First-principles data

| compound | symmetry | functional | result | experiment |
|---|---|---|---|---|
| MnNi4Si | C2/m | DFT-r2SCAN | distance to the convex hull 82 meV per atom; cohesive energy per atom 4.73 eV atom⁻¹; N(EF) 0.48 per eV per atom; bare linear specific-heat coefficient γb 6.84 mJ/(mol K²); ρ 8.05 g/cm3 | - |
| BaPtRh | Imma | DFT-r2SCAN | distance to the convex hull 32 meV per atom; cohesive energy per atom 4.95 eV atom⁻¹; N(EF) 0.49 per eV per atom; bare linear specific-heat coefficient γb 3.45 mJ/(mol K²); ρ 11.68 g/cm3; formation energy with SOC -0.541 eV atom⁻¹ | - |
| CaNi2O5 | Pmmn | r2SCAN+U | constant-volume heat capacity (Cv, 50 K) 18.4 J/(mol K); constant-volume heat capacity (Cv, 100 K) 56.0 J/(mol K); constant-volume heat capacity (Cv, 200 K) 116.8 J/(mol K); constant-volume heat capacity (Cv, 298 K) 150.4 J/(mol K); constant-volume heat capacity (Cv, 600 K) 184.0 J/(mol K); constant-volume heat capacity (Cv, 1000 K) 193.6 J/(mol K) | - |
| CGaMo2 | R3m | DFT-r2SCAN | distance to the convex hull 50 meV per atom; cohesive energy per atom 5.55 eV atom⁻¹; N(EF) 0.45 per eV per atom; bare linear specific-heat coefficient γb 4.24 mJ/(mol K²); ρ 8.64 g/cm3 | CGaMo2 (P63/mmc): density = 8.79 g/cm³ (theoretical density from lattice parameters) |